DFT results

Ca5Ag2Si2 [Cmce] by DFT (r2SCAN) => ρλ along the worst axis 41.3 ×10⁻¹⁶ Ω m²
Li3SmBi2 [P-3m1] by DFT (r2SCAN) => interband ε2 at 0.5 eV 0.26, interband ε2 at 0.75 eV 0.06, interband ε2 at 1 eV 2.3, interband ε2 at 1.25 eV 7.6, interband ε2 at 1.5 eV 17, interband ε2 at 2 eV 15
Pt3GeSi2 [P2_1/m] by DFT (r2SCAN) => unscreened plasma energy of the conduction electrons 4.39 eV, minimum Drude plasma frequency over polarization directions 3.33 eV, lowest volume plasmon energy Ep 20.08 eV, solar energy absorption of an opaque layer 45 %, daylight transmittance of a 10 nm film 27 %, width of the hyperbolic region 0.00 eV
La2Pt2Zn [Immm] by hybrid DFT (HSE06) => lowest optical-branch frequency at the BZ center (negative for an imaginary mode) 77.10 cm^-1